Calculated properties

| Formula | Space group | Theory | Permittivity at 633 nm (ε1) | Permittivity at 633 nm (ε2) |
|---|---|---|---|---|
| PtSrAs | P-6m2 | r2SCAN meta-GGA | -5.6 | 6.2 |
| CaScPt2 | P4/mmm | r2SCAN meta-GGA | -10 | 9.2 |